DFT results

| Formula | Space group | Case | Method | Seebeck coefficient at 900 K (doping 1e+18 per cm³) [μV/K] | Seebeck coefficient at 900 K (doping 1e+19 per cm³) [μV/K] | Seebeck coefficient at 900 K (doping 1e+20 per cm³) [μV/K] | Seebeck coefficient at 900 K (doping 1e+21 per cm³) [μV/K] |
|---|---|---|---|---|---|---|---|
| MgTa2O6 (magnesium tantalum oxide) | #136 | n-type carriers | HSE06 with spin–orbit coupling | -760 | -561 | -363 | -164 |